Formula	Symmetry	Case	Method	Result
CuScS2	P3m1	Cu vacancy (V_Cu), at the defect's most favorable μ limit	r2SCAN with HSE06 band edges	defect formation energy at the valence band maximum (q = 0) 0.65 eV; defect formation energy at the valence band maximum (q = -1) 0.68 eV
magnesium boron nitride (Mg3BN3)	P4/mmm	(001) plane strained biaxially by -2%	mBJ	calculated energy band gap 1.38 eV
Nb2PdAl	P4/mmm	-	r2SCAN meta-GGA	reflectivity for light of wavelength 450 nm 59 %; reflectivity for light of wavelength 550 nm 54 %; reflectivity for light of wavelength 633 nm 63 %; reflectivity for light of wavelength 650 nm 63 %
Sr4Ag2Au5	P2/m	-	r2SCAN meta-GGA	width of the photon-energy range with hyperbolic dispersion 0.00 eV; average interband ε₂ between 800 and 2500 nm 21